First-principles data

[HSE06 + SOC] trigonal Sr2Zn2O2TeS in P3m1, No. 156: undoped Seebeck coefficient (a, 900 K) = -54 μV/K, undoped Seebeck coefficient (c, 900 K) = -847 μV/K
[HSE06 + SOC] YSe2 in P21/c: undoped Seebeck coefficient (third, 300 K) = -806 μV/K, undoped Seebeck coefficient (third, 600 K) = -495 μV/K, undoped Seebeck coefficient (third, 900 K) = -381 μV/K